Calculated properties

| crystal | space group | system | theory | remark | result |
|---|---|---|---|---|---|
| BaV₂F₁₂ (barium vanadium fluoride) | Fd3̄ | - | a learned potential, harmonic, on a structure that the potential relaxed and DFT didn't | - | ω_upper/ω_lower of the lowest phonon gap (MLIP, 1 if none) 1.28; ZPE (MLIP) 56.5 meV/atom; vibrational entropy at 298 K by a learned potential 453 J/(mol K) |
| Sr₂Pt₄ZnSi₃ (strontium platinum zinc silicide) | P4̄m2 | - | DFT (r2SCAN) | - | formation energy relative to the convex hull 13 meV/atom; energy of cohesion 5.12 eV/atom; DOS at the Fermi level 0.50 per eV per atom; band value of the electronic specific heat coefficient 11.7 mJ/(mol K²); crystallographic density Dx 9.88 g/cc; SOC-corrected formation energy -0.923 eV/atom |
| Na2Ag2UTe4 | C2/m | - | r2SCAN+rVV10 | - | formation energy relative to the convex hull 0.0 meV/atom; energy of cohesion 3.52 eV/atom; DOS at the Fermi level 0.26 per eV per atom; band value of the electronic specific heat coefficient 5.49 mJ/(mol K²); crystallographic density Dx 6.54 g/cc; SOC-corrected formation energy -0.775 eV/atom |
| vanadium tetraphosphide (VP₄) | C2/c | (100) in-plane biaxial strain of -1.6% | PBEsol+DMFT | - | Sommerfeld parameter γ 7.690 mJ/(mol K²) |
| Mg-Hf-Rh-Ga compound MgHfRh₂Ga₂ | P3̄m1 | - | DFT (r2SCAN) | - | formation energy relative to the convex hull 101 meV/atom; energy of cohesion 4.75 eV/atom; DOS at the Fermi level 0.53 per eV per atom; band value of the electronic specific heat coefficient 7.50 mJ/(mol K²); crystallographic density Dx 9.46 g/cc; SOC-corrected formation energy -0.646 eV/atom |
| Sc-Pt compound Sc₃Pt₄ | R3̄ | - | DFT (r2SCAN) | - | formation energy relative to the convex hull 4 meV/atom; energy of cohesion 6.24 eV/atom; DOS at the Fermi level 0.40 per eV per atom; band value of the electronic specific heat coefficient 6.51 mJ/(mol K²); crystallographic density Dx 12.44 g/cc; SOC-corrected formation energy -1.234 eV/atom |
| Ba2TiTaO6 | Fm-3m | - | PBEsol+DMFT | - | Sommerfeld parameter γ 11.70 mJ/(mol K²) |
| Nb₂SiC | P6₃/mmc | - | PBEsol+DMFT | - | Sommerfeld parameter γ 3.236 mJ/(mol K²) |
| In6Ga | C2/m | - | DFT (r2SCAN) | - | energy of cohesion 2.44 eV/atom; DOS at the Fermi level 0.46 per eV per atom; band value of the electronic specific heat coefficient 7.56 mJ/(mol K²); crystallographic density Dx 7.02 g/cc |
| Mg-Ti-Sn compound Mg₅TiSn₂ | C222 | in the Mg₅TiAl₂ lattice | PBEsol+DMFT | - | Sommerfeld parameter γ 23.840 mJ/(mol K²) |
| Ta7Co | Pm-3 | +1.5% biaxial strain in the (001) plane | PBEsol+DMFT | - | Sommerfeld parameter γ 21.656 mJ/(mol K²) |
| TaPt6Cu | P4/mmm | - | DFT (r2SCAN) | - | formation energy relative to the convex hull 0.0 meV/atom; energy of cohesion 6.25 eV/atom; DOS at the Fermi level 0.79 per eV per atom; band value of the electronic specific heat coefficient 14.88 mJ/(mol K²); crystallographic density Dx 19.56 g/cc; SOC-corrected formation energy -0.488 eV/atom |
| KCu₂Se₂ (potassium copper selenide) | I4/mmm | - | DFT (r2SCAN) | - | formation energy relative to the convex hull 0.0 meV/atom; energy of cohesion 3.39 eV/atom; DOS at the Fermi level 0.52 per eV per atom; band value of the electronic specific heat coefficient 6.05 mJ/(mol K²); crystallographic density Dx 5.02 g/cc |
| Pt-Au-Sn compound PtAuSn₄ | P4/mmm | - | DFT (r2SCAN) | - | formation energy relative to the convex hull 42 meV/atom; energy of cohesion 3.92 eV/atom; DOS at the Fermi level 0.39 per eV per atom; band value of the electronic specific heat coefficient 5.52 mJ/(mol K²); crystallographic density Dx 9.99 g/cc; SOC-corrected formation energy -0.220 eV/atom |
| non-crystalline Ge₁₆.₇Si₁₆.₇O₆₆.₇ | - | - | r2SCAN+rVV10 | a learned potential made the glass | vibrational entropy S_vib at room temperature 2.01 k_B per atom; zero-point energy (ZPE) 92.1 meV/atom |
| Y₈SbAs₃Te₄ | R3̄m | - | r2SCAN+rVV10 | - | formation energy relative to the convex hull 19 meV/atom; energy of cohesion 5.25 eV/atom; DOS at the Fermi level 0.38 per eV per atom; band value of the electronic specific heat coefficient 14.2 mJ/(mol K²); crystallographic density Dx 5.95 g/cc; SOC-corrected formation energy -1.699 eV/atom |
| Au₅In₂Sb₂ (gold indium antimonide) | P3̄m1 | - | DFT (r2SCAN) | - | formation energy relative to the convex hull 60 meV/atom; energy of cohesion 3.09 eV/atom; DOS at the Fermi level 0.38 per eV per atom; band value of the electronic specific heat coefficient 8.10 mJ/(mol K²); crystallographic density Dx 11.89 g/cc; SOC-corrected formation energy -0.084 eV/atom |
| IrSiS | P2₁/c | - | DFT (r2SCAN) | - | constant-volume heat capacity (Cv, 50 K) 9.3 J/(mol K); constant-volume heat capacity (Cv, 100 K) 27.3 J/(mol K); constant-volume heat capacity (Cv, 200 K) 52.5 J/(mol K); constant-volume heat capacity (Cv, 298 K) 63.0 J/(mol K); constant-volume heat capacity (Cv, 600 K) 71.4 J/(mol K); constant-volume heat capacity (Cv, 1000 K) 73.5 J/(mol K) |
| Ba-Pd-In compound BaPd₄In₆ | P6̄m2 | - | DFT (r2SCAN) | - | formation energy relative to the convex hull 3 meV/atom; energy of cohesion 3.59 eV/atom; DOS at the Fermi level 0.33 per eV per atom; band value of the electronic specific heat coefficient 8.6 mJ/(mol K²); crystallographic density Dx 8.73 g/cc |
| CaCo2Ge2 | I4/mmm | - | r2SCAN+DMFT at 600 K with a fixed double counting | - | minimum of the magnetic-ion character at the VBM and at the CBM (DMFT, 0 if gapless or if the gap is set by a wide band) 0.00 %; electronic heat capacity coefficient by DMFT 5.35 mJ/(mol K²) |
| Ba-Pt-Sn compound BaPtSn₄ | Cmcm | - | DFT (r2SCAN) | - | formation energy relative to the convex hull 92 meV/atom; energy of cohesion 3.98 eV/atom; DOS at the Fermi level 0.46 per eV per atom; band value of the electronic specific heat coefficient 6.60 mJ/(mol K²); crystallographic density Dx 8.35 g/cc; SOC-corrected formation energy -0.508 eV/atom |
| Hf-Mn-Zn compound HfMnZn₁₇ | R3m | - | DFT (r2SCAN) | - | formation energy relative to the convex hull 37 meV/atom; energy of cohesion 1.88 eV/atom; DOS at the Fermi level 0.22 per eV per atom; band value of the electronic specific heat coefficient 9.9 mJ/(mol K²); crystallographic density Dx 7.97 g/cc; SOC-corrected formation energy -0.056 eV/atom |
| Sc-Cu-In compound ScCuIn₂ | Cmcm | - | DFT (r2SCAN) | - | formation energy relative to the convex hull 58 meV/atom; energy of cohesion 3.51 eV/atom; DOS at the Fermi level 0.44 per eV per atom; band value of the electronic specific heat coefficient 4.16 mJ/(mol K²); crystallographic density Dx 7.12 g/cc |
| Pt₃Ga₂Sb (platinum gallium antimonide) | Cmcm | - | DFT (r2SCAN) | - | formation energy relative to the convex hull 24 meV/atom; energy of cohesion 4.82 eV/atom; DOS at the Fermi level 0.39 per eV per atom; band value of the electronic specific heat coefficient 5.46 mJ/(mol K²); crystallographic density Dx 12.94 g/cc; SOC-corrected formation energy -0.573 eV/atom |